According to DFT-r2SCAN, La$_2$W$_3$Si$_4$ (No. 14) has an average interband contribution to Im(ε) in the 800–2500 nm range of 35.
At the DFT-r2SCAN level, TiFeP (No. 11) shows a DOS(E$_F$) of 0.49 per eV per atom.
At the r2SCAN+rVV10 level, OsCl$_2$F$_2$ (No. 65) shows a C$_{44}$ of 20.1 GPa, a C$_{55}$ of 20.2 GPa and a C$_{66}$ of 16.4 GPa.
At the DFT-r2SCAN level, Ti$_3$TaMn$_8$ (No. 156) shows a Drude plasma frequency of 1.73 eV, a root-mean-square Fermi velocity of 1.95 ×10⁵ m/s, a product of resistivity and mean free path of 33.8 ×10⁻¹⁶ Ω m², a minimum plasma energy ħω_p of 1.20 eV, a largest principal plasma frequency of 2.47 eV and a resistivity scaling figure of merit ρλ for the best axis of 17.3 ×10⁻¹⁶ Ω m².
According to r2SCAN+rVV10 shifted to the HSE06 gap, RbLaCdSe$_3$ (No. 63) has a static refractive index n(0) of 2.30, an electronic contribution to the dielectric constant of 5.28, a RI at 589 nm of 2.44, a birefringence in the long-wavelength limit of 0.106, a 589 nm birefringence of 0.130 and an Abbe number of 11.
At the DFT-r2SCAN level, Hf2ZrNi4As4 (Pm) shows a bulk modulus B$_0$ of 147 GPa.
At the SevenNet-l3i5 (machine-learned potential) level, Ti$_4$AuIn$_3$ (No. 123) shows an elastic stiffness coefficient c$_{44}$ of 42.89 GPa, a Voigt-Reuss-Hill Poisson ratio ν$_{VRH}$ of 0.376, a v$_L$ (polycrystal) of 4.219 km/s, a transverse sound velocity v$_t$ of the polycrystalline aggregate of 1.879 km/s and a Debye temperature from elastic wave velocities of 237.2 K.
According to DFT-r2SCAN, scheelite-type PrAsO$_4$ (for T = 300 K) has a cubic anharmonicity of the forces at classical thermal amplitudes as a percentage of the harmonic term of 14, a % of heat-carrying phonon scattering from 4ph processes of 3 and a percentage contribution of tunneling to thermal conductivity of 3.
According to DFT-r2SCAN, wurtz-kesterite Li$_2$ZnSnS$_4$ (remark: signs depend on the cell's orientation) has an ionic Pockels coefficient r11 of -0.19 pm/V, an ionic Pockels coefficient r21 of -0.04 pm/V, an ionic Pockels coefficient r62 of 0.01 pm/V, an ionic Pockels coefficient r31 of -0.08 pm/V, an ionic Pockels coefficient r53 of -0.07 pm/V and an ionic Pockels coefficient r42 of 0.12 pm/V.
According to DFT-PBEsol, NbCu (No. 63) has a lowest optical-branch frequency at the BZ center (negative for an imaginary mode) of 101.4 cm-1, a dimensionless electron–phonon coupling λ$_{el}$-ph of 0.697 and an electron MFP at 300 K of 3.523 nm.
At the BLYP level, AgCu$_2$Ga (No. 123) shows a formation energy per atom of 0.06 eV per atom.
According to DFT-r2SCAN, MgTiPt$_2$Bi$_2$ (No. 122) has a C$_{11}$ of 157 GPa, a C$_{12}$ of 85.8 GPa, a C$_{13}$ of 83.5 GPa, a C$_{33}$ of 164 GPa, a C$_{44}$ of 46.9 GPa and a C$_{66}$ of 40.2 GPa.
According to DFT-r2SCAN, YGe (No. 62) has a C$_{11}$ of 158 GPa, a C$_{12}$ of 61.4 GPa, a C$_{13}$ of 43.4 GPa, a C$_{22}$ of 159 GPa, a C$_{23}$ of 31.9 GPa and a C$_{33}$ of 180 GPa.
According to GFN1-xTB (tight binding), TiSi$_5$C$_6$ (No. 156) has a lowest optical-branch frequency at the BZ center (negative for an imaginary mode) of 90.29 cm-1.
According to DFT-HSE06, Mg$_2$STe (No. 156) ((0001) in-plane biaxial strain of +0.75%) has a computed smallest valence-to-conduction band gap at the same k-point of 2.406 eV, a strain energy of 0.781 meV per atom and an average in-plane stress (tensile positive) of 0.568 GPa.
At the DFT-r2SCAN level, Ta2NbW5 (I4/mmm) shows a Ta-5d N(E$_F$) per eV per Ta atom of 0.28, a Nb-4d N(E$_F$) per eV per Nb atom of 0.28 and a W-5d N(E$_F$) per eV per W atom of 0.33.
According to r2SCAN + SOC, TiP$_2$ (No. 62) (remark: The undoped crystal's own electrons and holes change the coefficient by 10 μV/K or more up to 10²¹ per cm³ at 300 K, up to 10²¹ at 600 K and up to 10²¹ at 900 K, and the second set's often at heavier doping and lower temperature too. Those values, of which some even have their sign reversed, hang on the overlap, and on giving electrons and holes the same relaxation time. r2SCAN can close a real gap) has a number density of carriers of each sign without doping at 300 K of 9.1e+20 cm^-3, a number density of carriers of each sign without doping at 600 K of 1e+21 cm^-3 and a number density of carriers of each sign without doping at 900 K of 1.2e+21 cm^-3.
At the evGW0@r2SCAN level, V$_2$MoO$_8$ (No. 35) (-2.25% strain applied along the [010] axis) shows a computed smallest valence-to-conduction band gap at the same k-point of 3.066 eV.
At the HSE06+D3(BJ) level, C$_5$H$_{10}$N$_2$Te$_2$ (No. 15) (P = 2 GPa) shows a computed band gap E$_g$ of 1.95 eV.
At the r2SCAN with HSE06 band edges level, Li on Sr's site in Ba2SrTeO6 (R-3) (in the growth that favours it most) shows an E$_f$(q = +1, E$_F$ = E$_{VBM}$) of 1.09 eV, an E$_f$(q = 0, E$_F$ = E$_{VBM}$) of 1.18 eV and an E$_f$(q = -1, E$_F$ = E$_{VBM}$) of 2.23 eV.
According to DD-r2SCANH with spin-orbit coupling, Cs$_2$GeCl$_2$F$_2$ (No. 62) has a computed band gap E$_g$ of 7.42 eV.
At the DFT-r2SCAN level, YbPdAs (P-62m) (at 2 GPa) (remark: doubtful: the pseudopotential, basis or grid may have caused an error) shows an electronic DOS in a window of about ±0.2 eV centered on the Fermi energy of 0.478 states/eV per atom.
At the r2SCAN + SOC level, electrons in TlScS$_2$ (No. 194) (remark: The undoped crystal's own electrons and holes change the coefficient by 10 μV/K or more up to 10¹⁸ per cm³ at 900 K, and the second set's often at heavier doping and lower temperature too. Those values hang on the gap, and on giving electrons and holes the same relaxation time. r2SCAN usually makes a gap too narrow. HSE06 gives these bands a gap of 1.27 eV) shows a maximum power factor divided by relaxation time at 300 K of 21 ×10¹⁰ W/(m K² s), a maximum power factor divided by relaxation time at 600 K of 42 ×10¹⁰ W/(m K² s) and a maximum power factor divided by relaxation time at 900 K of 59 ×10¹⁰ W/(m K² s).
According to r2SCAN+rVV10, BaAl$_4$Se$_7$ (No. 7) has a mean vibrational wavenumber of the Ba sublattice of 49 cm-1, a mean vibrational wavenumber of the Al sublattice of 318 cm-1 and a mean vibrational wavenumber of the Se sublattice of 142 cm-1.